DFT results

- monoclinic K4IrO4 [C2/m], at 300 K: r²SCAN frequency below which heat is carried in 100 nm grains (50%) 56 cm-1, frequency below which heat is carried in 100 nm grains (90%) 181 cm-1